r2SCAN+rVV10 gives rhombohedral Li5F2 (R-3m) a magnetic moment per formula unit of 0.00 μB.

HSE06 predicts that Ca2SrFeO6 (I4/m) (remark: doubtful: the run may have ended in a false, metastable or unconverged electronic or spin state; another spin order may be lower) has a net moment of 2.68 μB/formula unit.

r²SCAN predicts that Na3Ca2PuO6 (C2/m) has a magnetic moment of 0.00 μB per formula unit.

r²SCAN predicts that orthorhombic CuFeSe2 (Pna21) has a total magnetic moment per formula unit of 0.00 μB.

PBE predicts that trigonal Sr3Al2Si4 (P-3m1) has a M_tot per f.u. of 0.00 μ_B.

r²SCAN predicts that orthorhombic FeTeS (Pmn21) has a M_tot per f.u. of 0.00 μ_B.

r2SCAN+rVV10 predicts that monoclinic Eu(PF6)F (Cm) (remark: the magnetic order is undecided) has a magnetic moment per formula unit of 7.00 μB.

HISS predicts that hexagonal Mn4CuC2As (P-6m2) (remark: another spin order may be lower) has a magnetic moment per formula unit of 15.03 μB.

HSE06 predicts that orthorhombic MoB2O6 (Pmn21) has a total magnetic moment of 0.00 μB/formula unit.

vdW-DF-cx gives tetragonal CeC2 (I4/mmm) a magnetic moment of 0.00 μB/formula unit.

WC predicts that hexagonal Y3TiO6 (P-62m) (remark: another spin order may be lower) has a total spin moment of 0.76 μB/formula unit.

r²SCAN predicts that SrIrO3 (Pnma) (remark: the magnetic order is undecided) has a total spin moment of 0.00 μB per formula unit.

r²SCAN predicts that AgCrTiS4 (I212121) has a M_tot per f.u. of 0.00 μ_B.

r²SCAN predicts that Ba2BiF (R-3m) has a net magnetic moment of 0.00 μB/formula unit.

r2SCAN+rVV10 gives OsTe2Cl12 (P-1) a magnetic moment of 0.00 μB per formula unit.

HSE06 gives tetragonal HfNi8 (I4/mmm) a total magnetic moment of 4.26 μB per formula unit.

r²SCAN predicts that monoclinic PbO2 (P2/m) has a magnetic moment of 0.00 μB/formula unit.

HSE06 gives orthorhombic Cu2SiO3 (Cmc21) a magnetic moment per formula unit of 0.00 μB.

r2SCAN+U gives triclinic MgMn4O8 (P-1) a magnetic moment of 0.00 μB/formula unit.

r²SCAN gives CaCu4MgO8 (I-4) a total magnetic moment of 0.00 μB/formula unit.

r²SCAN gives orthorhombic CsRbNiCl5 (Imm2) (remark: another spin order may be lower) a magnetic moment per formula unit of 1.00 μB.

PBEsol gives NiAl3 (Pnma) a total magnetic moment per formula unit of 0.00 μB.

r2SCAN+U gives RbNa2UCl6 (R3) a net magnetic moment of 3.0 μB/formula unit.

r²SCAN predicts that Ba5Rh2Pd2Ge4H5F (I-4m2) has a total magnetic moment per formula unit of 0.00 μB.